DFT results

Formula  Space group  Method  Remark  Result
CdNi3S4  Pm-3n  r²SCAN  -  magnetic moment per formula unit 0.00 μB
GdZr2Pd2 intermetallic  I4/mmm  MVS  another spin order may be lower  magnetic moment 7.68 μB per formula unit
niobium chromium gallium carbide (NbCrGaC)  P-6m2  r²SCAN  -  total magnetic moment per formula unit 0.00 μB
SrAl2O(BO3)2  R-3c  HSE  -  total magnetic moment 0.00 μB/formula unit
tungsten chromium carbide (WCr22C6)  Fm-3m  r²SCAN  -  total magnetization 0.00 μB per formula unit
delafossite LaCuO2  R-3m  r²SCAN  -  total spin moment per formula unit 0.00 μB
NpPt intermetallic  Cmcm  rMS-RPBEl  other calculations of this phase find no net moment  magnetic moment 3.93 μB per formula unit
yttrium rhodium tungsten oxide (YRhWO6)  P-31c  r²SCAN  -  magnetic moment 0.00 μB/formula unit
KAgAl2Te4  I41/acd  r²SCAN  -  net magnetic moment 0.00 μB/formula unit
calcium lutetium fluoride (CaLuF5)  C2/c  r²SCAN  -  total magnetization 0.00 μB per formula unit
zinc-blende AlAs  F-43m  r²SCAN+rVV10  -  total magnetic moment 0.00 μB per formula unit
Heusler Ni2FeSi  Fm-3m  r²SCAN  -  magnetic moment 0.00 μB/formula unit